Ca2Ir2Ge2C in C2/m
functional: r²SCAN
C44: 65.7 GPa
C55: 39.3 GPa
C66: 40.3 GPa
C15: 3.7 GPa
C25: 10.5 GPa
C35: -18.0 GPa

Ca2Pd3AgGe4 in P-4m2
functional: r²SCAN
C11: 129 GPa
C12: 55.6 GPa
C13: 89.1 GPa
C33: 131 GPa
C44: 30.1 GPa
C66: 18.4 GPa

Zr5Mo in C2/m
functional: r²SCAN
C44: 34.3 GPa
C55: 43.7 GPa
C66: 38.9 GPa
C15: 1.0 GPa
C25: 2.2 GPa
C35: 9.7 GPa

Ta2NiAl in P4mm
functional: r²SCAN
C11: 295 GPa
C12: 133 GPa
C13: 150 GPa
C33: 282 GPa
C44: 90.8 GPa
C66: 26.7 GPa

AlSiCN in P3m1
functional: r²SCAN
C11: 469 GPa
C12: 119 GPa
C13: 80.3 GPa
C33: 457 GPa
C44: 127 GPa
C14: -7.1 GPa

SrNb(BO3)2 in P-1
functional: r²SCAN
C45: 0.5 GPa
C46: -16.0 GPa
C56: -26.9 GPa

BaCaLa2Se4 in P2/m
functional: r²SCAN+rVV10
C11: 102 GPa
C12: 31.5 GPa
C13: 46.4 GPa
C22: 100 GPa
C23: 45.6 GPa
C33: 85.3 GPa

Ti6Ni7 in R-3m
functional: r²SCAN
C11: 322 GPa
C12: 122 GPa
C13: 103 GPa
C33: 312 GPa
C44: 68.3 GPa
C14: -6.7 GPa

VWSi4 in C2/m
functional: r²SCAN
C46: 5.3 GPa

Ca2MgBiSb in Cmc2_1
functional: r²SCAN+rVV10 and r²SCAN
C44: 19.2 GPa
C55: 32.1 GPa
C66: 36.1 GPa

Na2MnF5 in P2_1/c
functional: r²SCAN+U
C11: 87.4 GPa
C12: 29.0 GPa
C13: 22.8 GPa
C22: 75.9 GPa
C23: 21.8 GPa
C33: 86.4 GPa

CsKPdBr4 in Pmmm
functional: r²SCAN+rVV10
C11: 19.9 GPa
C12: 7.1 GPa
C13: 10.7 GPa
C22: 31.4 GPa
C23: 5.2 GPa
C33: 22.6 GPa